When a two-dimensional (2D) nanosheet of monoclinic arsenic triselenide (As2Se3) [C2/m] (1 layer thick) is calculated with PET-OMAD-S+D3(BJ) (machine-learned potential), the energy of cleavage is 0.8 J m⁻².